intermetallic MgAgSn in No. 194 by MACE-MPA-0 (machine-learned potential) -> unit cell volume 128.9 Å³, number of formula units Z 2
TaSnPt2Te8 in P2/m by PET-MAD-S 1.6 (machine-learned potential) -> cell volume V (12 atoms) 344.8 Å³, volume per atom 28.73 Å³
CuAu-ordered AISe by PET-OMat-S (machine-learned potential) -> unit cell volume 115.7 Å³, number of atoms in the cell 4
GaCl3 in C2/m by r2SCAN+D4 -> unit cell volume (Z = 4) 465.4 Å³
Y5Si2O12 in C2/m by HSE06 -> cell volume V 459.2 Å³, number of atoms in the cell 38, volume per atom 12.08 Å³
zirconium titanium oxide Zr3TiO8 in No. 21 by rigid-ion Morse (force field) -> cell volume V 325.3 Å³, number of formula units Z 2
Bi6TeO12 in No. 148 by HSE06+D3 -> unit cell volume (hexagonal axes) 860.1 Å³, number of atoms in the cell 57
HSbS2 in No. 12 by r2SCAN+D3(BJ) -> volume of the unit cell (16 atoms) 335.5 Å³
Ga4P3Sb in No. 121 by PBEsol -> cell volume V (16 atoms) 350.6 Å³
potassium platinum oxide KPt2O4 in No. 88 by PBEsol -> volume of the unit cell (Z = 4) 409.4 Å³
beryllium tin arsenide Be2SnAs6 in No. 12 by r2SCAN -> unit cell volume (Z = 4) 797.8 Å³, volume per atom 22.16 Å³
Hf6Co4Si3Ge3 in No. 38 by HSE06 -> cell volume V (32 atoms) 492.0 Å³
lanthanum copper gallium oxide La4CuGaO8 in No. 12 by PBEsol -> conventional cell volume 385.1 Å³, number of atoms in the cell 28
CdO in P4/nmm by LDA -> unit-cell volume (4 atoms) 52.41 Å³
calcium bismuth tantalum oxide Ca2BiTaO6 in No. 87 by optB88-vdW -> volume of the unit cell (20 atoms) 286.5 Å³
Cs2K2TeSe in No. 74 by r2SCAN -> unit cell volume 1058 Å³, number of formula units Z 4, volume per atom 44.10 Å³